Computed values

## Y₆Ir₅Ag (space group Immm)
r2SCAN results
E above hull: 7 meV per atom
cohesive energy (E_coh): 6.06 eV per atom
DOS(EF): 0.42 per eV per atom
band value of the electronic specific heat coefficient: 11.8 mJ/(mol K²)
mass per unit volume: 10.86 g cm⁻³
DFT+SOC formation energy: -0.771 eV per atom